DFT results

DyAg(C2O4)(SO4)·H2O (C2/m) / r²SCAN+rVV10 / electron density of states mass 9.5 m_e / effective density of conduction states at 300 K 7.3e+20 per cm³ / distance to the next conduction band 0.03 eV / hole mass 3.2 m_e / hole density of states mass 7.7 m_e / effective density of valence states at 300 K 5.4e+20 per cm³
Bi4Ge3O12 (I-43d), Ni on Ge's site / r²SCAN with HSE06 band edges (remark: further charges may be stable) / unpaired electrons (charge +1) 5 / unpaired electrons (charge 0) 4 / unpaired electrons (charge -1) 3 / unpaired electrons (charge -2) 2 / unpaired electrons (charge -3) 1 / unpaired electrons (charge -4) 0.00
TmAuAl (Pnma, orthorhombic) / DFT-r2SCAN / elastic constant (C11) 171 GPa / elastic constant (C12) 72.5 GPa / elastic constant (C13) 69.7 GPa / elastic constant (C22) 178 GPa / elastic constant (C23) 89.8 GPa / elastic constant (C33) 169 GPa
rhombohedral KLaO2(10-14) with a tetragonal CaHCl(001) overlayer / r²SCAN+rVV10 with HSE06 band edges / valence offset (film less substrate) -2.10 eV / conduction offset (film less substrate) -2.31 eV
Fe3Co2 (R-3m, rhombohedral) / DFT-r2SCAN / electrons per atom (filled shells, Fe 3d) 6.7 / band centre from the Fermi level (filled shells, Fe 3d) -2.99 eV / electrons per atom (filled shells, Co 3d) 7.7 / band centre from the Fermi level (filled shells, Co 3d) -2.94 eV
a-Zr0.72Si0.21Al0.07O1.965 / r²SCAN+rVV10 (remark: a learned potential made the glass) / Cahill-Pohl minimum thermal conductivity at 300 K 1.1 W/(m K) / Cahill-Pohl minimum thermal conductivity at high temperature 1.3 W/(m K) / longitudinal speed of sound 6.11 km/s / transverse speed of sound 3.19 km/s
CaAu2F8 (I422, tetragonal) / DFT-r2SCAN / highest polar longitudinal frequency 631 cm-1
(110) Sc4TiN5 surface (I4/mmm, tetragonal), terminated by Sc4TiN5 over Sc4TiN5 / DFT-r2SCAN / tensile surface stress averaged over directions 3.2 N/m
a-Sn0.74Si0.26O2 / r²SCAN+rVV10 (remark: a learned potential made the glass; this method failed its lab check; its conductivities tend to be low) / Allen-Feldman thermal conductivity (100 K) 0.377 W/(m K) / Allen-Feldman thermal conductivity (150 K) 0.496 W/(m K) / Allen-Feldman thermal conductivity (200 K) 0.575 W/(m K) / Allen-Feldman thermal conductivity (250 K) 0.631 W/(m K) / Allen-Feldman thermal conductivity (400 K) 0.719 W/(m K) / Allen-Feldman thermal conductivity (500 K) 0.747 W/(m K)
1T-titanium(IV) selenide (P-3m1, trigonal) / DFT (LDA) / elastic constant C13 22.77 GPa / elastic constant C33 69.71 GPa / elastic constant C44 22.48 GPa / Poisson's ratio (Hill average) 0.233 [observed: C33 39 GPa (trigonal, single crystal, inelastic neutron scattering), C44 14.3 GPa (trigonal, single crystal, inelastic neutron scattering)]
Mg2Sb (C2/m, monoclinic) / DFT-r2SCAN / volume 23.9 Å³ per atom
HfZrO4 (Pc), Al on Zr's site next to Sc on Hf's site, an ordered alloy / DFT-HSE06 (remark: Al_Zr–Sc_Hf(+2) can rearrange into a lower defect; the host may rearrange around Al_Zr–Sc_Hf(+2); the host may rearrange around Al_Zr–Sc_Hf(0); Al_Zr–Sc_Hf can rearrange into a lower defect) / transition level above valence band (+2/0) 0.44 eV / transition level below conduction band (+2/0) 5.14 eV
Tl2MnSnTe4 (I-42m) / r²SCAN+rVV10 / mean electron effective mass 0.30 electron masses
LaVOS2 (C2/m, monoclinic) / DFT-r2SCAN / net magnetic moment 0.00 μB per atom
Y6RhP2Se3 (C2/m, monoclinic) / DFT-r2SCAN / mean interband ε2 from 800 to 2500 nm 16
AlOCl/CdI2 heterobilayer / r²SCAN+rVV10 with HSE06 band edges / electron barrier from the lower sheet into the upper 2.13 eV
KTlAg2Br6 (R3) / r²SCAN+rVV10 / energy above hull 39 meV/atom / cohesive energy 2.63 eV/atom / density 5.18 g/cm³ / formation energy with spin-orbit coupling -0.772 eV/atom
Ti6N5 (C2/m, monoclinic) / DFT-PBEsol / net magnetic moment 0.00 μB per atom
bulk 2H-moly disulfide, Si_i diffusion, q=+2 / CCSD(T) embedded in RPA+ (remark: The program warned of gap_may_close; this method missed its lab check) / migration barrier (within the (0 0 1) plane) 1.26 eV
Na2YSbO4 (P2/m, monoclinic) / DFT-HSE06 / lowest optical phonon at the zone centre (negative if imaginary) -225.8 cm⁻¹
Fe2Pt (I4/mmm, tetragonal) / DFT-r2SCAN / formation energy -0.19 eV per atom
Ta2MoCo9 (P4/mmm, tetragonal) / DFT-r2SCAN / volume 11.7 Å³ per atom
ordered Hf0.75Zr0.25S2 (R-3m, rhombohedral), nitrogen incorporated on the sulfur sublattice (N_S), site 18h at 0.17 0.83 0.09, in the growth that favours it most / r²SCAN+rVV10 with HSE06 band edges / formation energy with Fermi level at valence band top (charge +1) 2.06 eV / formation energy with Fermi level at valence band top (charge 0) 2.01 eV / formation energy with Fermi level at valence band top (charge -1) 2.04 eV
orthorhombic Pd3Te2(110)/rhombohedral SrUO4(01-12) interface / r²SCAN+rVV10 / shortest distance across 2.17 Å / interface dipole 0.70 eV
Mn5FeCo4 (P4/mmm) / DFT-r2SCAN / density 7.92 g/cm³ / energy above competing phases 166 meV/atom / cohesive energy 4.03 eV/atom / states at Fermi level 0.65 per eV per atom
Zn2SnSiP4 (I-4), P vacancy / DFT-HSE06 / transition level above valence band (+1/0) 0.85 eV / transition level below conduction band (+1/0) 1.10 eV / transition level above valence band (0/-1) 1.32 eV / transition level below conduction band (0/-1) 0.63 eV
Ca2AlVO5 (Ima2), (100) surface / DFT-r2SCAN (remark: may be polar) / surface energy 1.54 J/m²
Ir3Zn2Si (Cmmm, orthorhombic) / DFT-r2SCAN / mean Bader basin volume (Ir) 17.6 Å³ / mean Bader basin volume (Zn) 9.4 Å³ / mean Bader basin volume (Si) 7.9 Å³
Pd3Bi2As (Cmc2_1, orthorhombic) / DFT-r2SCAN / electrons per atom (filled shells, As 4s) 1.7 / band centre from the Fermi level (filled shells, As 4s) -11.59 eV / electrons per atom (filled shells, As 4p) 3.5 / band centre from the Fermi level (filled shells, As 4p) -4.24 eV
BiCdO3 (R3, rhombohedral) / DFT-r2SCAN / highest phonon frequency 580 cm-1 / highest longitudinal phonon frequency at gamma 580 cm-1 / mean phonon frequency 263 cm-1 / Debye temperature of the mean phonon frequency 504 K / widest phonon gap 17 cm-1 / zero point energy 48.9 meV/atom
Ba3HfMn2O9 (P-3m1), +1.5% shear strain between [0001] and [11-20] / PBEsol+DMFT / largest lasting moment of a d shell in the paramagnet 2.980 μB / largest instantaneous moment of a d shell 3.180 μB
Ba3Al2Si4 (C2/m, monoclinic) / DFT-r2SCAN / elastic constant (C44) 36.3 GPa / elastic constant (C55) 32.7 GPa / elastic constant (C66) 46.7 GPa / elastic constant (C15) 3.8 GPa / elastic constant (C25) -1.7 GPa / elastic constant (C35) 1.1 GPa